Computed values

Q: What does HSE06 hybrid DFT give for C$_{18}$H$_8$F$_{16}$I$_2$N$_4$ (P$\bar{1}$)?
A: The calculated E$_{gap}$ is 3.24 eV.

Task: estimate the GW (G₀W₀@HSE06) result for MgHg$_2$ZnTe$_4$ (magnesium mercury zinc telluride) (Pmm2).
Answer: calculated E$_{gap}$ 1.32 eV

Q: What does revTPSS give for Al$_3$GaNb$_4$Ru$_4$Ti$_4$ (P$\bar{4}$3m)?
A: The calculated E$_{gap}$ is 0.00 eV.

Q: What does HSE06 hybrid DFT give for Se$_3$SiY (P2$_1$/c)?
A: The calculated E$_{gap}$ is 2.72 eV.

Q: What does r2SCAN+U give for Cu$_3$NiO$_4$ (copper nickel oxide) (P$\bar{1}$)?
A: The calculated E$_{gap}$ is 0.13 eV.

Q: What does r2SCAN meta-GGA give for Sn5STe4 (Imm2) (on the lattice of Ge5STe4)?
A: The calculated E$_{gap}$ is 0.00 eV.

Q: What does PBEsol+DMFT give for Ca$_2$HfMoO$_6$ (calcium hafnium molybdenum oxide) (Fm$\bar{3}$m)?
A: The calculated E$_{gap}$ is 0.00 eV.

Q: What does DFT-LDA give for Ba$_2$CaS$_3$ (barium calcium sulfide) (P$\bar{3}$m1)?
A: The calculated E$_{gap}$ is 1.73 eV.

Task: estimate the HSE06 hybrid DFT result for KInGa$_2$I$_4$ (potassium indium gallium iodide) (P2/m).
Answer: calculated E$_{gap}$ 1.89 eV

Q: What does HISS give for HfPd9Si2 (P4/mmm)?
A: The calculated E$_{gap}$ is 0.00 eV.

Task: estimate the HSE06 hybrid DFT result for the random-alloy phase of Cu$_{0.5}$Ni$_{0.5}$Nb$_2$O$_6$ (Pbcn).
Answer: calculated E$_{gap}$ 3.34 eV

Q: What does HSE06 hybrid DFT give for triclinic KRb3Li4Te4 (P-1)?
A: The calculated E$_{gap}$ is 3.12 eV.